{"compound": "Sc₄SbTe₄", "space_group": "C2/m", "method": "HISS", "conventional cell volume (18 atoms) [Å³]": 498.6}
{"compound": "Co3Ga", "space_group": "Cmcm", "method": "PET-OMat-S (machine-learned potential)", "conventional cell volume (16 atoms) [Å³]": 184.0}
{"compound": "Hf₃V₂Ge₃", "space_group": "P6₃/mcm", "method": "r2SCAN", "conventional cell volume [Å³]": 270.1, "number of formula units Z": 2}
{"compound": "K₂BaGa₄Si₈Te₂₄", "space_group": "P422", "method": "r²SCAN+rVV10", "conventional cell volume (39 atoms) [Å³]": 1389}
{"compound": "PtFe₃", "space_group": "R-3m", "method": "HSE06", "conventional cell volume (hexagonal axes) [Å³]": 162.1, "number of formula units Z": 3}
{"compound": "Sn₂WMoS₈", "space_group": "P3m1", "method": "MACE-MPA-0+D3(BJ) (machine-learned potential)", "conventional cell volume [Å³]": 233.2, "number of atoms in the cell": 12}
{"compound": "Ba₂ScNbO₆", "space_group": "Pmm2", "method": "PBEsol", "conventional cell volume (Z = 1) [Å³]": 139.0}
{"compound": "InP", "method": "SCAN", "conventional cell volume (Z = 4) [Å³]": 203.9}
{"compound": "Nb₂In", "space_group": "I4/mmm", "method": "WC", "conventional cell volume [Å³]": 113.3, "number of atoms in the cell": 6, "volume per atom [Å³]": 18.89}
{"compound": "Rb2MgHgF6", "space_group": "Fm-3m", "method": "PBEsol", "conventional cell volume [Å³]": 629.6, "number of formula units Z": 4}
{"compound": "Al₂Ga₂N₂AsSb", "space_group": "Pmm2", "method": "mBEEF", "conventional cell volume (8 atoms) [Å³]": 144.7}
{"compound": "TiPd₃Au₂", "space_group": "Cmmm", "method": "PBEsol", "conventional cell volume (12 atoms) [Å³]": 183.8}
{"compound": "MnAl₂Ge", "space_group": "Cmcm", "method": "PET-OMat-S (machine-learned potential)", "conventional cell volume [Å³]": 236.8, "number of formula units Z": 4}
{"compound": "L12 TaRh₃", "method": "r2SCAN", "conventional cell volume [Å³]": 57.68, "number of formula units Z": 1, "volume per atom [Å³]": 14.42}
{"compound": "β-LaSc₃(BO₃)₄", "space_group": "R32", "method": "r2SCAN", "conventional cell volume (hexagonal axes) [Å³]": 667.8, "number of atoms in the cell": 60}
{"compound": "GaAsS₄", "space_group": "I-4", "method": "r2SCAN", "conventional cell volume (Z = 2) [Å³]": 290.9}
{"compound": "Bi₂YLuO₆", "space_group": "P3m1", "method": "WC", "conventional cell volume [Å³]": 142.4, "number of formula units Z": 1, "volume per atom [Å³]": 14.24}
{"compound": "AlInV2O8", "space_group": "C2/m", "method": "PET-OMAD-S+D3(BJ) (machine-learned potential)", "conventional cell volume (24 atoms) [Å³]": 285.0}
{"compound": "La₂Ti₄O₁₁", "space_group": "C2/m", "method": "r²SCAN+U", "conventional cell volume [Å³]": 421.6, "number of formula units Z": 2}
{"compound": "AlRe2O6", "space_group": "P21/c", "method": "r2SCAN", "conventional cell volume [Å³]": 184.0, "number of atoms in the cell": 18, "volume per atom [Å³]": 10.22}
{"compound": "Bi7WAs8S24", "space_group": "P1", "method": "r²SCAN+rVV10", "conventional cell volume [Å³]": 945.2, "number of atoms in the cell": 40}
{"compound": "RuRh₄Al₅", "space_group": "P4/mmm", "method": "PET-MAD-S 1.6 (machine-learned potential)", "conventional cell volume [Å³]": 132.5, "number of formula units Z": 1}
{"compound": "As2Se2S", "space_group": "Pmn21", "method": "HSE06+D3", "conventional cell volume (Z = 2) [Å³]": 237.0}
{"compound": "NiAs-type SnCu", "space_group": "P6₃/mmc", "method": "SevenNet-l3i5 (machine-learned potential)", "conventional cell volume (4 atoms) [Å³]": 77.19}
{"compound": "AuGaO₂", "space_group": "R-3m", "method": "r²SCAN+rVV10", "conventional cell volume (hexagonal axes) [Å³]": 142.8, "number of formula units Z": 3}
{"compound": "LiHfPtIn", "space_group": "F-43m", "method": "WC", "conventional cell volume (Z = 4) [Å³]": 268.1}
{"compound": "K₂PdPt", "space_group": "P-4m2", "method": "optB86b-vdW", "conventional cell volume [Å³]": 131.6, "number of formula units Z": 1}
{"compound": "Au₃Ge", "space_group": "Pmm2", "method": "r2SCAN", "conventional cell volume (Z = 1) [Å³]": 70.96}
{"compound": "V₂Rh₂Au", "space_group": "P4/mbm", "method": "r2SCAN", "conventional cell volume [Å³]": 146.8, "number of atoms in the cell": 10}
{"compound": "ScO", "space_group": "P6₃/m", "method": "r2SCAN", "conventional cell volume (Z = 6) [Å³]": 196.6}
{"compound": "In₃GaN₄", "space_group": "P3m1", "method": "r2SCAN", "conventional cell volume [Å³]": 116.7, "number of formula units Z": 1}
{"compound": "SiSn", "space_group": "P-6m2", "method": "PBEsol", "conventional cell volume (4 atoms) [Å³]": 107.5, "volume per atom [Å³]": 26.87}